Crystal, Space group, Theory, Result
LaBC3, Pbam, DFT (PBE), cell volume V 228.6 Å³; number of formula units Z 4
L10 NiCu, P4/mmm, CHGNet 0.3.0 (machine-learned potential), cell volume V 22.47 Å³; number of atoms in the cell 2
Ti5Rh3, Im-3m, r2SCAN meta-GGA, cell volume V (Z = 2) 239.0 Å³
Y3Se2SF3, R32, DFT (PBEsol), "cell volume V (hexagonal axes, 27 atoms) 467.1 Å³"
Mg4NiAu2, R-3m, DFT (PBEsol), "cell volume V (hexagonal axes, Z = 3) 374.7 Å³"
Ni4CuZn3, R-3m, r2SCAN meta-GGA, "cell volume V (hexagonal axes, 24 atoms) 272.9 Å³"
YFCl2, C2/c, PET-MAD-S 1.6 (machine-learned potential), cell volume V (Z = 4) 328.3 Å³
Cs2AgScCl6, Fm-3m, r2SCAN+rVV10, cell volume V (40 atoms) 1117 Å³
SnCdSTe, R3m, DFT (PBE), "cell volume V (hexagonal axes, Z = 3) 322.2 Å³"
rock-salt SiC, Fm-3m, r2SCAN meta-GGA, cell volume V 66.06 Å³; number of atoms in the cell 8
gold(I) nitride (Au3N), Pm-3m, r2SCAN meta-GGA, cell volume V (Z = 1) 78.48 Å³
TaMoSe4, Cm, r2SCAN+D3(BJ), cell volume V 508.1 Å³; number of formula units Z 4; volume per atom 21.17 Å³